Simulation summary

[r²SCAN] Ti8C3ON4 (R-3m, #166): incompressibility = 275 GPa